Calculated properties

Crystal & Space group & Theory & Calculated band gap with spin-orbit coupling [eV] \\
\hline
SnBF4 & P21/c & HSE06 & 0.33 \\